Calculated properties

We ran BEEF-vdW on Co3Ag2Al (#12) and found that its unit cell volume is 169.5 Å³, its number of atoms in the cell is 12 and its volume per atom is 14.13 Å³.
We ran DFT (r2SCAN) on phase III sodium sulphate and found that its cell volume V (28 atoms) is 344.7 Å³.